Computed values

[r2SCANh] half-Heusler YNiSb: magnetic moment = 0.00 μB/formula unit
[TASK] NaMnBi (space group P4/nmm): magnetic moment = 0.00 μB/formula unit
[r²SCAN] CoCuAl2 (space group P4/mmm) (remark: other calculations of this phase find no net moment): magnetic moment = 0.60 μB/formula unit
[r²SCAN] CoNi9Al2 (space group P-1): magnetic moment = 5.74 μB/formula unit
[r²SCAN] manganese disulphide (space group Fd-3m): magnetic moment = 2.99 μB/formula unit
[r2SCAN+rVV10] RbPuH2Br8 (space group P-1): magnetic moment = 0.00 μB/formula unit
[r²SCAN] BiRhIrO6 (space group P42nm): magnetic moment = 0.00 μB/formula unit
[r²SCAN] Tb2S3 (space group Cmcm) (remark: 4f moments left out): magnetic moment = 0.00 μB/formula unit